La4GdO7 [#8] | HSE06 | calculated minimum direct energy gap 1.32 eV
Y2MgVO6 [#12] | r2SCAN+U | average Bader volume of Y 12.6 Å³ | average Bader volume of Mg 4.3 Å³ | average Bader volume of V 6.6 Å³ | average Bader volume of O 12.6 Å³